LaRuSn₃ [I4mm] by GGA-PBEsol -> ρ(300 K) 26.8 uOhm cm
MgCd₅ [P6̄2m] by r²SCAN -> ρ(300 K) 12.7 uOhm cm
Ta₅Mo₃ [P4/mmm] by r²SCAN -> ρ(300 K) 11.7 uOhm cm